We ran WC on Sn5Se5S (Cm) and found that its calculated band gap is 0.00 eV.
We ran HSE06+SOC on electrons in BaCa2MgSi2O8 (P-3m1) and found that its Seebeck coefficient at 900 K (doping 1e+18 per cm³) is -534 μV/K, its Seebeck coefficient at 900 K (doping 1e+19 per cm³) is -338 μV/K and its Seebeck coefficient at 900 K (doping 1e+20 per cm³) is -161 μV/K.
We ran r2SCAN on orthorhombic Y6AgS4 (Cmcm) and found that its width of hyperbolic range is 0.00 eV and its mean interband ε2 from 800 to 2500 nm is 29.
When orthorhombic Dy2SnS5 (Pbam) is calculated with HSE06 (remark: 4f levels left out), the calculated band gap is 0.97 eV.